Computed values

Calculations on Pd4PtZn5 (No. 123) with DFT (r2SCAN) yield a resistivity times mean free path along worst axis of 13.7 ×10⁻¹⁶ Ω m². Calculations on HfPdPt (No. 107) with DFT (r2SCAN) yield a resistivity times mean free path along worst axis of 14.6 ×10⁻¹⁶ Ω m². With DFT (r2SCAN), we obtain for Ti6Nb2Mo (P-3m1) a resistivity times mean free path along worst axis of 10.8 ×10⁻¹⁶ Ω m² and a spin polarisation of current of 22 %. Calculations on Ba2Au4BiSb3 (No. 115) with r2SCAN+rVV10 yield a resistivity times mean free path along worst axis of 49.8 ×10⁻¹⁶ Ω m². With DFT (r2SCAN), we obtain for CaPt2InSn (No. 11) a resistivity times mean free path along worst axis of 23.8 ×10⁻¹⁶ Ω m². With DFT (r2SCAN), we obtain for Mg3BiN (C2/m) a resistivity times mean free path along worst axis of 98.1 ×10⁻¹⁶ Ω m². Calculations on MgRh2Sb (No. 123) with DFT (r2SCAN) yield a resistivity times mean free path along worst axis of 19.5 ×10⁻¹⁶ Ω m². Calculations on TaNbAuZn (No. 35) with DFT (r2SCAN) yield a resistivity times mean free path along worst axis of 18.3 ×10⁻¹⁶ Ω m². Calculations on MoRh2Zn2 (No. 65) with DFT (r2SCAN) yield a resistivity times mean free path along worst axis of 12.6 ×10⁻¹⁶ Ω m². Calculations on trinickel phosphide (No. 86) with DFT (r2SCAN) yield a resistivity times mean free path along worst axis of 27.5 ×10⁻¹⁶ Ω m². With DFT (r2SCAN), we obtain for Ca2RuZn6 (No. 164) a resistivity times mean free path along worst axis of 19.5 ×10⁻¹⁶ Ω m². With DFT (r2SCAN), we obtain for La8RuGa2 (C2/m) a resistivity times mean free path along worst axis of 34.9 ×10⁻¹⁶ Ω m². Calculations on Fe5Ni6Ga (No. 71) with DFT (r2SCAN) yield a resistivity times mean free path along worst axis of 12.6 ×10⁻¹⁶ Ω m² and a spin polarisation of current of 71 %. Calculations on Ca2LaGaO (No. 123) with DFT (r2SCAN) yield a resistivity times mean free path along worst axis of 172 ×10⁻¹⁶ Ω m². With r2SCAN+rVV10, we obtain for Ca4BiAs2 (No. 122) a resistivity times mean free path along worst axis of 36.3 ×10⁻¹⁶ Ω m². With DFT (r2SCAN), we obtain for LaNiPt2 (R-3m) a resistivity times mean free path along worst axis of 21.0 ×10⁻¹⁶ Ω m² and a spin polarisation of current of 5 %.